First-principles data

compound & symmetry & system & theory & remark & result \\
\hline
monoclinic SrNb2O6 & - & nitrogen dopant on an oxygen site (N_O), 4e site (0.45, 0.64, 0.71) & hybrid DFT (HSE06) & - & (3+/2+) triple donor level above the valence band 1.90 eV; (3+/2+) triple donor level below the conduction band 2.63 eV \\
AlSiSe3 & P-31m & sulfur dopant on a selenium site (S_Se) & hybrid DFT (HSE06) & - & (0/2−) transition level above the valence band 2.22 eV; (0/2−) transition level below the conduction band 0.29 eV \\
Sr2TeF2 & I4/mmm & antisite fluorine on the tellurium sublattice (F_Te) & r2SCAN with HSE06 band edges & - & (+/0) donor level above the valence band 2.22 eV; (+/0) donor level below the conduction band 0.90 eV; (0/−) acceptor level above the valence band 2.96 eV; (0/−) acceptor level below the conduction band 0.17 eV \\
2H-WSe2 & - & tantalum–phosphorus defect pair (Ta_W–P_Se) & DFT (r2SCAN) & - & (0/−) acceptor level above the valence band 0.12 eV; (−/2−) double acceptor level above the valence band 0.51 eV \\
GaN & - & gallium–arsenic defect pair (Ga_i–As_N) & DFT (r2SCAN) & - & (3+/+) transition level above the valence band 1.40 eV \\
non-crystalline Ga2O3 & - & zirconium dopant on a gallium site (Zr_Ga), site-to-site average & hybrid DFT (HSE06) & this method failed its lab check; a learned potential made the glass; only 2 of 6 sites gave a value & (+/−) transition level above the valence band 4.18 eV; (+/−) transition level below the conduction band -0.45 eV \\
HfZrO4 & Pc & Mg on Hf's site next to Mg on Hf's site, an ordered alloy & PBE0 & the host may rearrange around Mg_Hf–Mg_Hf(0); the host may rearrange around Mg_Hf–Mg_Hf(-2) & (0/2−) transition level above the valence band 1.73 eV \\
Cu2MoSe4 & P-42m, tetragonal & Sm atom occupying a Cu lattice site & hybrid DFT (HSE06) & further charges may be stable; 4f levels left out & (2+/+) double donor level above the valence band 0.41 eV; (2+/+) double donor level below the conduction band 0.95 eV \\